DFT results

InAg in No. 187 by PET-MAD-S 1.6 (machine-learned potential) => volume of the unit cell 41.30 Å³, number of formula units Z 1, volume per atom 20.65 Å³
Rh₂CoSe₄ in No. 227 by SevenNet-0 (machine-learned potential) => volume of the conventional unit cell (Z = 8) 1083 Å³
PtRuHo₂ in No. 123 by r²SCAN => conventional cell volume (4 atoms) 78.96 Å³
CoKCs₂C₆N₆ in No. 225 by HSE => unit cell volume (Z = 4) 1545 Å³
MgGeAs2 in I-42d by MACE-MPA-0 (machine-learned potential) => conventional cell volume 410.2 Å³, number of formula units Z 4
AlNi₃LiO₅ in No. 8 by r²SCAN => unit cell volume 172.8 Å³, number of formula units Z 2
Au₂Ho in No. 139 by r2SCAN+D4 => unit-cell volume 121.3 Å³, number of formula units Z 2
IrCdLi₂F₈ in No. 65 by r²SCAN => unit cell volume (Z = 2) 292.3 Å³
La₄MgCa₅ in No. 10 by PET-MAD-S 1.6 (machine-learned potential) => volume of the unit cell 377.5 Å³, number of formula units Z 1
InLiCs₂Cl₆ in No. 225 by AM05 => unit cell volume (40 atoms) 1118 Å³, volume per atom 27.96 Å³
InAl3P4 in R3m by GFN1-xTB (tight binding) => unit cell volume (hexagonal axes) 545.2 Å³, number of formula units Z 3
NiYGe₂ in No. 63 by r²SCAN => unit cell volume (16 atoms) 281.4 Å³, volume per atom 17.59 Å³